Calculated properties

Q: What does r2SCAN+rVV10 give for the Al(111) (Fm$\bar{3}$m)/ZnF$_2$(110) (P4$_2$/mnm) interface, fit 4?
A: The minimum interfacial distance is 1.87 angstrom and the interfacial dipole is -0.936 eV.

Q: What does r2SCAN+rVV10 give for LaMg$_3$Bi$_3$ in P6$_3$/m, #176?
A: The average Bader volume per La atom is 26.4 Å3, the average Bader volume per Mg atom is 8.5 Å3 and the average Bader volume per Bi atom is 59.0 Å3.

Q: What does r2SCAN+rVV10 give for MgHg$_2$Cd$_2$Te$_5$ in I$\bar{4}$m2, #119?
A: The E$_f$ is -0.5 eV per atom.

Task: estimate the r2SCAN result for ordered Zr$_{1.5}$Ti$_{0.5}$Cu in P4mm, #99.
Answer: modulus of rigidity (G) 49 GPa and E 129 GPa